LiAgZrSe3 (P21/m, no. 11) by r²SCAN → calculated band gap 1.12 eV
Ag2SiTe3 (Imm2, no. 44) by GGA-PBEsol → bulk modulus B 50 GPa
CaCu3Ga2Ta2O12 (Pn-3, no. 201) by r2SCAN shifted to the HSE06 gap → direct absorption edge (α = 10 μm⁻¹) 4.04 eV, α_direct at λ = 589 nm 0.00 per μm, η_max of an ideal 0.5 μm thick solar cell (direct transitions only) 0.2 %
EuAgMo2O8 (I-4, no. 82) by r²SCAN → electron DOS effective mass 11 m_0, effective conduction band density of states (300 K) 8.8e+20 cm^-3, energy offset of the next same-spin conduction band 2.56 eV, spin splitting between the conduction band edges 2.62 eV, hole effective mass 11 m_0, valence-band density-of-states effective mass 12 m_0
FeWCl5 (Ama2, no. 40) by derived from the RPA on the spins' coupling (on r2SCAN+U's orbitals) → RPA stabilization energy of the lowest antiferro- or ferrimagnetic order over FM 217 meV per magnetic atom
Cu3CeBi2 (P-3m1, no. 164) by GGA-PBEsol → ρ 10.15 g/cc, mean NN distance 2.759 angstrom, cell length a 4.389 angstrom, cell parameter along the c axis 7.341 angstrom, first-shell ⟨d⟩ at the Cu site 2.792 angstrom
CsRb2NbSe3Te (Cm, no. 8) by HISS → lowest zone-centre optic mode frequency (negative when imaginary) 29.13 cm^-1
Ca2Zn15Ga2 (R-3m, no. 166) by r²SCAN → mean Bader atomic volume of calcium 13.9 Å³, mean Bader atomic volume of zinc 16.0 Å³, mean Bader atomic volume of gallium 18.0 Å³
Cs2AgBaCl5 (Cmc21, no. 36) by r2SCAN+rVV10 → electron DOS effective mass 0.49 m_0, effective conduction band density of states (300 K) 8.7e+18 cm^-3, ΔE to next CB 0.46 eV, hole effective mass 2.8 m_0, valence-band density-of-states effective mass 3.8 m_0, Nv at 300 K 1.9e+20 cm^-3
SnVSe2 (P-6m2, no. 187) by r²SCAN → mean-field ordering temperature 178 K, Curie–Weiss temperature -399 K, energy span of the magnon dispersion 153 meV, maximum magnon velocity 75 km/s
Mo2RhCo (P4/mmm, no. 123), W substitutional on Mo, 1/16 substitution by r2SCAN+rVV10 → substitution energy E_sub 0.05 eV
NbAs(001)/CoAsS(010) Schottky contact by r2SCAN+rVV10 with HSE06 band edges (remark: this method failed a lab check: a barrier's change between two metals on one substrate) → electron injection barrier 0.69 eV, hole injection barrier 1.09 eV
PtAuGa2 (C2/m, no. 12) by r²SCAN → absorption cross section per unit volume of a small sphere in water from 400 to 700 nm 17 μm²/μm³, absorption cross section per unit volume of a small sphere in water from 700 to 1350 nm 6.7 μm²/μm³
CaInGe (C2/m, no. 12) by r²SCAN → bulk modulus B 49 GPa
amorphous Fe-Co-B-Cr (31 at.% Co, 20 at.% B and 10 at.% Cr, balance Fe) by r²SCAN (remark: a learned potential made the glass; this method failed its lab check) → vibrational contribution to the thermal conductivity at 300 K 0.89 W m⁻¹ K⁻¹
SiAs (silicon monoarsenide) (Cmc21, no. 36) by r2SCAN+rVV10 → C44 15.4 GPa, C55 8.7 GPa, C66 36.7 GPa